Calculated properties

## As2S2Se (space group R3m), cell parameters taken from Sb2S2Se
LDA (VWN) results
computed bandgap energy: 0.2 eV
observed: unstrained As2S2Se (amorphous): optical gap 2.1 eV

## C16H24N2NiO14S2 (space group P-1)
r²SCAN+rVV10 results
on-site magnetic moment m_Ni: 1.69 Bohr magnetons

## Co3Ni8 (space group C2/m), (010) facet, top layer Co3Ni8, then Co3Ni8
r²SCAN results
magnetization integrated within the sphere around each topmost Ni atom: 0.85 Bohr magnetons
magnetization integrated within the sphere around each topmost Co atom: 2.14 Bohr magnetons

## Na2ZnO2 (space group P21/c)
r²SCAN results
electric field gradient Vzz at Zn: 7.51 ×10²¹ V/m²
Zn-site field-gradient asymmetry parameter: 0.73
abs(CQ) for Zn: 22.1 MHz
highest Zn NQR frequency: 6.13 MHz

## Nb3CSb (space group Cmcm)
r²SCAN results
Nb 4d orbital occupancy per atom: 4.2
normalized first moment of the occupied Nb 4d projected density of states about EF: -2.89 eV
C 2p orbital occupancy per atom: 3.2
normalized first moment of the occupied C 2p projected density of states about EF: -4.49 eV
Sb 5s orbital occupancy per atom: 1.4
normalized first moment of the occupied Sb 5s projected density of states about EF: -10.80 eV

## YAu3(NO2)4(NO3)16 (space group P-1)
HSE06+D3 results
computed bandgap energy: 3.5 eV

## NbRhCo4 (space group F-43m), up-up-down-down spin configuration
MS-PBEl results
magnetic moment per atom: 0.0 μ_B/atom

## ScFe4Si2 (space group P42/mnm)
PBEsol results
mean density of states in a window of roughly ±0.4 eV centred on EF: 0.840 states/eV per atom
spin polarisation near the Fermi level: -3.79 %
maximum site-projected spin moment: 0.952 Bohr magnetons

## Mn0.25Hf0.75B2 (space group P6/mmm), random mixed crystal
r²SCAN results
cell volume per atom: 10 Å³ per atom

## YZnGa5 (space group P4/mmm), substitutional In on the Ga site (InGa) (11-fold site), 1 out of 20
HSE06 results
energy of substitution: 0.2 eV

## ordered Ga0.5Al0.5 (space group P-1)
r²SCAN results
interband imaginary permittivity ε″ at 3 eV: 4.7
interband imaginary permittivity ε″ at 5 eV: 0.94

## Y3Cu4Sn4 (space group Immm)
r²SCAN results
average partial charge on yttrium by Bader partitioning: 1.63 e
average partial charge on copper by Bader partitioning: -0.38 e
average partial charge on tin by Bader partitioning: -0.85 e